Computed values

With DFT-r2SCAN, we obtain for tetragonal Mn₃Ni₁₂Ge [P4/mmm, No. 123] a germanium 4p occupation number per atom of 3.2 and a Ge 4p-band center vs. EF (occupied states) of -4.97 eV.

Calculations on tetragonal Sr₂RhBiN [P4/mmm, No. 123] with r2SCAN+rVV10 yield a rhodium 4d occupation number per atom of 8.0, a Rh 4d-band center vs. EF (occupied states) of -2.42 eV, a bismuth 6s occupation number per atom of 1.8, a Bi 6s-band center vs. EF (occupied states) of -10.48 eV, a bismuth 6p occupation number per atom of 4.4 and a Bi 6p-band center vs. EF (occupied states) of -1.89 eV.

With r2SCAN+rVV10, we obtain for orthorhombic FeVTe₂ [Pmna, No. 53] an iron 3d occupation number per atom of 6.7, a Fe 3d-band center vs. EF (occupied states) of -3.20 eV, a vanadium 3d occupation number per atom of 3.9, a V 3d-band center vs. EF (occupied states) of -1.84 eV, a tellurium 5s occupation number per atom of 1.8 and a Te 5s-band center vs. EF (occupied states) of -11.70 eV.

With DFT-r2SCAN, we obtain for rhombohedral CsZn₂In₂F₇ [R32, No. 155] an indium 5p occupation number per atom of 0.7, an indium 5p band centre (filled states only, valence band top at zero) of -3.47 eV, a fluorine 2p occupation number per atom of 5.7 and a fluorine 2p band centre (filled states only, valence band top at zero) of -5.32 eV.

Calculations on tetragonal Tl₃InBr₄ [I4/mmm, No. 139] with r2SCAN+rVV10 yield a thallium 6s occupation number per atom of 2.0, a thallium 6s band centre (filled states only, valence band top at zero) of -4.63 eV, a thallium 6p occupation number per atom of 0.8, an indium 5s occupation number per atom of 1.9, an indium 5s band centre (filled states only, valence band top at zero) of -2.97 eV and an indium 5p occupation number per atom of 0.8.

Calculations on orthorhombic Ti₃Fe₄Ge₄ [Immm, No. 71] with DFT-r2SCAN yield a germanium 4p occupation number per atom of 3.3 and a Ge 4p-band center vs. EF (occupied states) of -3.67 eV.

Calculations on orthorhombic C₈H₇BF₃K [Pca2₁, No. 29] with r2SCAN+rVV10 yield a potassium 3p occupation number per atom of 6.0, a potassium 3p band centre (filled states only, valence band top at zero) of -12.14 eV, a boron 2p occupation number per atom of 1.0, a boron 2p band centre (filled states only, valence band top at zero) of -6.27 eV, a carbon 2p occupation number per atom of 2.9 and a carbon 2p band centre (filled states only, valence band top at zero) of -4.11 eV.

Calculations on tetragonal ordered LaGa₀.₅Al₃.₅ [P4̄m2, No. 115] with DFT-r2SCAN yield a gallium 4p occupation number per atom of 2.1, a Ga 4p-band center vs. EF (occupied states) of -3.72 eV, an aluminum 3p occupation number per atom of 2.1 and an Al 3p-band center vs. EF (occupied states) of -3.52 eV.

With DFT-r2SCAN, we obtain for orthorhombic Rh₂VGe [Pmmn, No. 59] a germanium 4p occupation number per atom of 2.9 and a Ge 4p-band center vs. EF (occupied states) of -4.60 eV.

With DFT-r2SCAN, we obtain for Ba3YbTa2O9 [P-3m1] a barium 5p occupation number per atom of 5.9, a Ba 5p-band center vs. EF (occupied states) of -14.46 eV, an ytterbium 5d occupation number per atom of 1.0, an Yb 5d-band center vs. EF (occupied states) of -5.98 eV and an ytterbium 4f occupation number per atom of 13.7.

With DFT-r2SCAN, we obtain for Sr3GeO5 [I4/mcm] a germanium 4s occupation number per atom of 0.5, a germanium 4s band centre (filled states only, valence band top at zero) of -7.48 eV, a germanium 4p occupation number per atom of 1.0, a germanium 4p band centre (filled states only, valence band top at zero) of -4.76 eV, an oxygen 2p occupation number per atom of 5.2 and an oxygen 2p band centre (filled states only, valence band top at zero) of -2.63 eV.

Calculations on monoclinic C₆H₁₆Cl₄N₄Pt [P2₁/c, No. 14] with r2SCAN+rVV10 yield a nitrogen 2p occupation number per atom of 4.1, a nitrogen 2p band centre (filled states only, valence band top at zero) of -5.13 eV, a hydrogen 1s occupation number per atom of 0.6, a hydrogen 1s band centre (filled states only, valence band top at zero) of -5.60 eV, a platinum 5d occupation number per atom of 8.0 and a platinum 5d band centre (filled states only, valence band top at zero) of -3.68 eV.

With DFT-r2SCAN, we obtain for orthorhombic CaLaGa₃O₇ [Cmm2, No. 35] a lanthanum 5d occupation number per atom of 1.1, a lanthanum 5d band centre (filled states only, valence band top at zero) of -2.11 eV, a lanthanum 4f occupation number per atom of 0.2, a lanthanum 4f band centre (filled states only, valence band top at zero) of -1.33 eV, a gallium 4s occupation number per atom of 0.5 and a gallium 4s band centre (filled states only, valence band top at zero) of -4.94 eV.

With DFT-r2SCAN, we obtain for tetragonal Mg₂Cu₅Zn [P4/mmm, No. 123] a copper 3d occupation number per atom of 9.8, a Cu 3d-band center vs. EF (occupied states) of -3.16 eV, a zinc 3d occupation number per atom of 10 and a Zn 3d-band center vs. EF (occupied states) of -7.52 eV.

With r2SCAN+rVV10, we obtain for monoclinic VF₅ [P2₁, No. 4] a vanadium 3d occupation number per atom of 2.6, a vanadium 3d band centre (filled states only, valence band top at zero) of -3.36 eV, a fluorine 2p occupation number per atom of 5.4 and a fluorine 2p band centre (filled states only, valence band top at zero) of -1.78 eV.

With DFT-r2SCAN, we obtain for orthorhombic PuZn₃P₃ [Cmcm, No. 63] a plutonium 6d occupation number per atom of 2.4, a plutonium 5f occupation number per atom of 5.4, a plutonium 5f band centre (filled states only, valence band top at zero) of -1.19 eV, a zinc 3d occupation number per atom of 10, a zinc 3d band centre (filled states only, valence band top at zero) of -7.59 eV and a phosphorus 3p occupation number per atom of 4.3.